First-principles data

Ga3O3(PO4) in R3m, at 600 K / r2SCAN meta-GGA / phonon frequency below which 50% of the heat is carried for a grain size of 100 nm 82 1/cm / phonon frequency below which 90% of the heat is carried for a grain size of 100 nm 266 1/cm
Y5IrIn4 in P4/mmm / r2SCAN meta-GGA / rigidity modulus 28.8 GPa / modulus of elasticity in tension 75.9 GPa / Poisson ratio (ν) 0.32 / crystallographic density Dx 7.23 g cm⁻³ / bulk modulus B 69.6 GPa / elastic anisotropy (universal index) 2.0
LiAu₆In in P-6m2 / r2SCAN meta-GGA / mean Bader atomic volume of lithium 3.5 Å3 / mean Bader atomic volume of gold 20.3 Å3 / mean Bader atomic volume of indium 14.5 Å3
strontium pyroniobate (010) deposited on zinc selenide (110) / r2SCAN+rVV10 / W_sep 0.804 J m-2 / shortest distance across the interface 2.08 Å / interfacial dipole -1.47 eV
Ag₆Au₅ in C2/m / r2SCAN meta-GGA / ε2^inter(0.5 eV) 88 / ε2^inter(0.75 eV) 32 / ε2^inter(1 eV) 15 / ε2^inter(1.25 eV) 13 / ε2^inter(1.5 eV) 11 / ε2^inter(2 eV) 5.1
Au₂Sn₂O₃ in Pm / r2SCAN+rVV10 / E_compound − E_competing phases 43 meV per atom
LaZr₄Ru₃Sn in P4/nmm, (001) face / DFT (PBEsol) / E_surf 0.55 J m-2
monolayer PbI2 on ZrC(100) / r2SCAN+rVV10 with HSE06 band edges (remark: this method failed a lab check: a barrier's change between two contacts, against spectra) / EF − Ev at the interface 2.925 eV
C₃₈H₃₂F₂N₂Si₂ in P-1 / r2SCAN+rVV10 / n(N 2p) per atom summed over filled states 3.1 / centre of gravity of the occupied N 2p states with respect to the top of the valence band -4.13 eV / n(H 1s) per atom summed over filled states 0.7 / centre of gravity of the occupied H 1s states with respect to the top of the valence band -5.41 eV / n(Si 3p) per atom summed over filled states 1.4 / centre of gravity of the occupied Si 3p states with respect to the top of the valence band -4.21 eV
Sr₂MgIr₄Sn₃ in P-4m2 / r2SCAN meta-GGA / width of the energy range where the principal components of Re ε differ in sign 0.00 eV / absorptive part ε2 of the interband dielectric function averaged from 800 to 2500 nm 33
Ba2FeSbO6 in Fm-3m, 121Sb Mössbauer spectrum / r2SCAN meta-GGA / Sb Mössbauer isomer shift with respect to InSb 7.69 mm/s / Mössbauer quadrupole coupling of antimony -0.04 mm/s / EFG tensor eigenvalue Vzz for Sb 0.093 ×10²¹ V/m² / electric field gradient asymmetry η at the antimony nucleus 0.00
Hf₂ZrPtAu₂Al₃ in Amm2 / r2SCAN meta-GGA / EFG tensor eigenvalue Vzz for Hf -13.7 ×10²¹ V/m² / electric field gradient asymmetry η at the hafnium nucleus 0.78 / Hf NQCC (absolute value) 1114 MHz / highest Hf NQR frequency 223 MHz / EFG tensor eigenvalue Vzz for Zr -6.17 ×10²¹ V/m² / electric field gradient asymmetry η at the zirconium nucleus 0.93
PdS2 in C2/c, interstitial H / r2SCAN+rVV10, against HSE06's band edges / ΔE_form(H_i, q = +1) at the VBM 0.50 eV
Cu₃(PO₄)F₃ in R3 / r2SCAN+U / mean atomic volume 14.4 Å^3/atom
MgGeAs₂ in I-42d, (101) face, top layer half a layer of As, then Mg / r2SCAN meta-GGA / empty surface state depth below EC 0.36 eV / direction-averaged surface stress (tensile positive) 2.2 N/m
Ta₄MoFe₃ in Pmmm / r2SCAN meta-GGA / n(Ta 5d) per atom summed over filled states 4.0 / occupied Ta 5d band centre relative to EF -2.68 eV / n(Mo 4d) per atom summed over filled states 5.5 / occupied Mo 4d band centre relative to EF -2.45 eV / n(Fe 3d) per atom summed over filled states 6.8 / occupied Fe 3d band centre relative to EF -2.14 eV
CsYbBr3 in Pm-3m / r2SCAN+rVV10 / rigidity modulus 14.6 GPa / modulus of elasticity in tension 36.8 GPa / Poisson ratio (ν) 0.26 / crystallographic density Dx 5.02 g cm⁻³ / bulk modulus B 25.5 GPa / elastic anisotropy (universal index) 1.3
Lu₆RuO₁₂ in R-3 / r2SCAN meta-GGA (remark: may be too low, without LO-TO splitting) / frequency of the highest phonon mode 647 1/cm
YSc₂O₄ in Pm / r2SCAN meta-GGA / site magnetic moment (max.) 0.21 Bohr magnetons / μ_0M_s 0.02 T / magnitude of the spin polarisation P at the Fermi energy 13 %
Fr₂CuF₅ in P4/mmm / PBEsol+SOC / magnetization M 0.11 μ_B/atom
amorphous silicon aluminum oxide (Al/(Si+Al) = 0.26) / r2SCAN+rVV10 (remark: a learned potential made the glass) / dens. 2.325 g cm⁻³ / modulus of elasticity in tension 74.578 GPa / mean cation coordination number 4.014 / average nearest-neighbor bond length 1.653 Å / per-atom formation energy -2.984 eV per atom
ScAuIn in P6₃/mmc, (10-10) face, 12.4 Å thick film / PET-MAD-S 1.6 (machine-learned potential) / E_surf 1.35 J m-2
beta-Si₃N₄, Si-P pair (Si(N)–P(Si)) / HSE06 hybrid DFT (remark: P_Si–Si_N(-2) can rearrange into a lower defect; some electrons of P_Si–Si_N(-3) may be the host's own; P_Si–Si_N can rearrange into a lower defect) / (2-/3-) thermodynamic transition level above the valence band edge 5.35 eV / (2-/3-) thermodynamic transition level below the conduction band edge 0.43 eV
amorphous zinc indium gallium tin oxide (In/(Zn+In+Ga+Sn) = 0.14, Ga/(Zn+In+Ga+Sn) = 0.09, Sn/(Zn+In+Ga+Sn) = 0.09) / r2SCAN meta-GGA (remark: a learned potential made the glass) / dielectric constant κ (static) 13.288
SrAgPd₂Ga in I-4m2 / PET-OMAD-S (machine-learned potential) / heat of formation -0.43 eV per atom
ZnInAlO₄ in Cmcm, neutral vacancy on the In sublattice (V(In)), In-rich limit / r2SCAN meta-GGA / energy of formation with atoms fixed at their unrelaxed positions 10.48 eV
AcCdPO in P4/nmm / HSE06 hybrid DFT / calculated direct gap Eg^dir 2.00 eV
CdZnGe₂As₄ in I-4, (102) face / r2SCAN meta-GGA / E_surf 0.65 J m-2
a-SiNO (atomic ratio Si:N:O = 40:40:20), N-on-O antisite defect (N(O)), averaged over sites / HSE06 hybrid DFT (remark: this method missed its lab check in oxides; a learned potential made the glass; only 1 of 6 sites gave a value) / vertical trap level above the valence band edge for q = +1 → 0 4.30 eV / +1 → 0 charge transition level below the conduction band bottom, atoms fixed in the relaxed structure of charge state +1 0.41 eV
LaPdPtIn in P-6m2 / r2SCAN meta-GGA / width of the energy range where the principal components of Re ε differ in sign 0.00 eV / absorptive part ε2 of the interband dielectric function averaged from 800 to 2500 nm 34
Y₁₀RhAl₃ in P6₃/mmc / r2SCAN meta-GGA / Y 4d projected DOS at the Fermi level (states/eV per Y atom) 0.93 / Rh 4d projected DOS at the Fermi level (states/eV per Rh atom) 0.14 / Al 3p projected DOS at the Fermi level (states/eV per Al atom) 0.47
C8H12N2O6 in P21/c / r2SCAN+rVV10 shifted to the HSE06 gap / refractive index at 589 nm for light polarized along c 1.57 / refractive index for 589 nm light polarised parallel to the b-axis 1.58 / refractive index along a* (λ = 589 nm) 1.63